First-principles data

At the r²SCAN level, gadolinium chromium gallium germanide (GdCr2GaGe) (I4mm) shows a net moment of 1.43 μB per atom.

According to r²SCAN, CZTS (Cu2ZnSnS4) (I-4) has a net moment of 0.00 μB per atom.